Simulation summary

crystal & space group & system & theory & remark & donor level below the CBM (DD-RSH-CAM) [eV] & E_A − E_VBM of the defect (DD-RSH-CAM) [eV] & deepest defect level from the nearest band edge (DD-RSH-CAM) [eV] \\
\hline
Al4Ga2O10 & #58 & point defect Zn_{Ga} & the study of a defect in DD-RSH-CAM (with r2SCAN's lattice and size correction) & - & 6.29 & 3.38 & 3.38 \\
As2DyK3S8 & #15 & point defect Be_{i} & the study of a defect in DD-RSH-CAM (with r2SCAN+rVV10's lattice and size correction) & 4f levels left out & 1.83 & 2.68 & 1.83 \\